Computed values

When potassium magnesium actinium fluoride (K2Mg3AcF12) (R-3m) is calculated with DFT-r2SCAN, the total magnetic moment per atom is 0.06 Bohr magnetons per atom. We ran r²SCAN+rVV10 on Y(O2)F (P-421m) and found that its total magnetic moment per atom is 0.00 Bohr magnetons per atom. We ran r²SCAN+U on barium copper iron fluoride (BaCuFeF6) (P21/c) (remark: the magnetic order is undecided) and found that its total magnetic moment per atom is 0.00 Bohr magnetons per atom. When ScHf (R-3m) is calculated with DFT-r2SCAN, the total magnetic moment per atom is 0.00 Bohr magnetons per atom. We ran DFT-PBEsol on silver manganese indium selenide (AgMnInSe3) (P1) and found that its total magnetic moment per atom is 0.00 Bohr magnetons per atom. We ran DFT-HSE06 on GaCu2BSe4 (I-4) and found that its total magnetic moment per atom is 0.00 Bohr magnetons per atom. When strontium manganese tin selenide (Sr2MnSnSe5) (Cmc21) is calculated with r²SCAN+rVV10, the total magnetic moment per atom is 0.00 Bohr magnetons per atom. When copper aluminum arsenide (Cu3AlAs2) (P-4m2) is calculated with r²SCAN+rVV10, the total magnetic moment per atom is 0.00 Bohr magnetons per atom. We ran DFT-r2SCAN on K2AgF4 (potassium tetrafluoroargentate(II)) (Cmce) and found that its total magnetic moment per atom is 0.14 Bohr magnetons per atom. When manganese fluoride (Mn2F7) (C2/m) is calculated with r²SCAN+U, the total magnetic moment per atom is 0.78 Bohr magnetons per atom. We ran DFT-r2SCAN on Ta2NbS6 (C2/m) (remark: the magnetic order is undecided) and found that its total magnetic moment per atom is 0.00 Bohr magnetons per atom. When MnCaS2O8 (C2/m) is calculated with DFT-HSE06, the total magnetic moment per atom is 0.42 Bohr magnetons per atom.